At the PBEsol level, TiZrTa₂N₄ (Pmm2) shows an elastic Debye temperature of 600.3 K.